formula  space group  case  functional  remark  result
RaMnF₆  R3̄m  -  HSE06  -  sizes of the largest moments within atomic spheres (Mn) 2.53 μB
hcp Ag  -  Nb substitutional (NbAg), 1 out of 36  HSE06  doubtful  density of states within about 0.4 eV of the Fermi level 0.320 states/eV per atom
YMgZn  P6₃/mmc  -  r²SCAN  -  formation energy -0.30 eV per atom
orthorhombic BiTaO₄  -  interstitial Ta (Taᵢ)  r²SCAN with HSE06 band edges  further charges may be stable  zero phonon line (hole capture at charge +1) 2.80 eV; relaxation energy (hole capture at charge +1) 0.56 eV; mean phonon energy (hole capture at charge +1) 58 meV; classical barrier to nonradiative capture (hole capture at charge +1) 2.24 eV; emission peak if radiative (hole capture at charge +1) 2.24 eV; emission width at 300 K (hole capture at charge +1) 0.47 eV
Be₃HgZn₂Te₆  Cm  -  PBEsol  doubtful  electron effective mass 0.39 electron masses
ZrNbAl4  F-43m  -  r²SCAN  -  states at the Fermi level per eV per atom of its element (Zr 4d) 0.75; states at the Fermi level per eV per atom of its element (Nb 4d) 0.65; states at the Fermi level per eV per atom of its element (Al 3p) 0.10
PdAl₇  Cmcm  -  r²SCAN  -  unscreened plasma energy of free electrons 7.17 eV; least unscreened plasma energy over polarisations 6.99 eV; lowest plasmon 16.52 eV; plasmonic quality −ε1/ε2 at 633 nm 1.7; sunlight absorbed by an opaque piece 14 %; daylight through a 10 nm film 10 %
RaAu  Cmcm  -  r²SCAN  -  volume 36.4 Å³ per atom
Bi₂NiMnO₆  C2/c  absolute temperature 300 K  r²SCAN+U  -  cubic forces at classical thermal displacements percent of harmonic 15; four phonon percent of heat carrying phonons scattering 14; tunnelling percent of conductivity 19
Zr3TaRu4  R-3m  -  r²SCAN  -  field gradient Vzz (Ta) -1.65 ×10²¹ V/m²; field gradient's asymmetry (Ta) 0.00; quadrupole coupling size (Ta) 127 MHz; highest NQR line (Ta) 27.1 MHz
PbPaVO₅  C2/c  -  r²SCAN  -  energy above hull 144 meV/atom; cohesive energy 6.23 eV/atom; density 7.30 g/cm³; formation energy with spin-orbit coupling -2.699 eV/atom
SbAsO₄  P2₁/c  -  r²SCAN  -  electrons per atom (filled shells, Sb 5s) 1.7; band centre from the valence band top (filled shells, Sb 5s) -5.83 eV; electrons per atom (filled shells, Sb 5p) 1.3; band centre from the valence band top (filled shells, Sb 5p) -4.30 eV; electrons per atom (filled shells, As 4s) 0.5; band centre from the valence band top (filled shells, As 4s) -9.27 eV